Compound & Space group & Theory & Computed minimum vertical gap between the valence and conduction bands [eV] & ρ$_{calc}$ [g/cc] & Energy above the convex hull of competing phases [meV atom⁻¹] \\
\hline
Mg$_{4}$V$_{3}$O$_{7}$ & No. 148 & HSE06 & 3.14 & 4.50 & -5 \\